Calculated properties

Within r²SCAN+rVV10, tetragonal AgI (space group P4/nmm) is found to have an ab-plane hole mass of 0.69 m_0 and a hole effective mass along the c axis of 0.85 m_0.
I4/mmm Ca4Bi2O(001) on I4/mmm Sr4P2O(001) was studied in r²SCAN+rVV10, where its work of separation equals 1.14 J m⁻², its shortest interfacial contact distance equals 3.04 Å and its dipole-induced potential shift at the interface equals 1.65 eV.
Within r²SCAN+U and HSE06, W2AlMnO8 (space group Pc) is found to have a stiffness matrix element C44 of 77.5 GPa, a stiffness matrix element C55 of 107 GPa, a stiffness matrix element C66 of 92.7 GPa, a stiffness matrix element C15 of -11.7 GPa, a stiffness matrix element C25 of -7.4 GPa and a stiffness matrix element C35 of -20.6 GPa.
Within PBEsol+SOC, IrKS2 (space group R3m) (uniaxial strain ε = +1.5% along [0001]) is found to have a ΔE vs. the undeformed cell of 1.131 meV per atom and a uniaxial tensile stress (negative in compression) of 1.213 GPa.